At the r2SCAN meta-GGA level, TiYC2 in P6_3/mmc shows a principal EFG component Vzz at the Y site of -3.37 ×10²¹ V/m², an EFG asymmetry parameter η at the Y site of 0.00, a principal EFG component Vzz at the Ti site of -4.57 ×10²¹ V/m², an EFG asymmetry parameter η at the Ti site of 0.00, a magnitude of the Ti quadrupole coupling constant of 27.3 MHz and a highest-frequency Ti NQR line of 5.85 MHz.

At the r2SCAN meta-GGA level, Sn4PtIr3Mg2 in P-4m2 shows a principal EFG component Vzz at the Mg site of 1.92 ×10²¹ V/m², an EFG asymmetry parameter η at the Mg site of 0.03, a magnitude of the Mg quadrupole coupling constant of 9.25 MHz and a highest-frequency Mg NQR line of 2.77 MHz.

At the r2SCAN meta-GGA level, Au8Cu4Sr in I4/mmm shows a principal EFG component Vzz at the Sr site of 0.37 ×10²¹ V/m², an EFG asymmetry parameter η at the Sr site of 0.00, a magnitude of the Sr quadrupole coupling constant of 2.72 MHz, a highest-frequency Sr NQR line of 0.453 MHz, a principal EFG component Vzz at the Cu site of 2.89 ×10²¹ V/m² and an EFG asymmetry parameter η at the Cu site of 0.63.

According to r2SCAN meta-GGA, Co2CaGe2 in P4/nmm has a principal EFG component Vzz at the Ca site of 0.72 ×10²¹ V/m², an EFG asymmetry parameter η at the Ca site of 0.23, a magnitude of the Ca quadrupole coupling constant of 0.713 MHz and a highest-frequency Ca NQR line of 0.152 MHz.

According to r2SCAN meta-GGA, Cu3Pd2Ti2 in C2/m has a principal EFG component Vzz at the Ti site of 1.42 ×10²¹ V/m², an EFG asymmetry parameter η at the Ti site of 0.20, a magnitude of the Ti quadrupole coupling constant of 8.50 MHz, a highest-frequency Ti NQR line of 1.81 MHz, a principal EFG component Vzz at the Pd site of -3.43 ×10²¹ V/m² and an EFG asymmetry parameter η at the Pd site of 0.93.

According to r2SCAN meta-GGA, Zr4CSb2As in P-3m1 has a principal EFG component Vzz at the C site of 0.03 ×10²¹ V/m², a principal EFG component Vzz at the Sb site of -7.51 ×10²¹ V/m², an EFG asymmetry parameter η at the Sb site of 0.00, a magnitude of the Sb quadrupole coupling constant of 98.6 MHz, a highest-frequency Sb NQR line of 29.6 MHz and a principal EFG component Vzz at the As site of 1.91 ×10²¹ V/m².

According to r2SCAN meta-GGA, Co6BaS8 in R-3 has a principal EFG component Vzz at the Ba site of -8.53 ×10²¹ V/m², an EFG asymmetry parameter η at the Ba site of 0.02, a magnitude of the Ba quadrupole coupling constant of 48.7 MHz, a highest-frequency Ba NQR line of 24.3 MHz, a principal EFG component Vzz at the Co site of -3.13 ×10²¹ V/m² and an EFG asymmetry parameter η at the Co site of 0.29.

At the r²SCAN+rVV10 level, olivine-type SnCa2S4 shows a principal EFG component Vzz at the Sn site of -3.92 ×10²¹ V/m² and an EFG asymmetry parameter η at the Sn site of 0.44.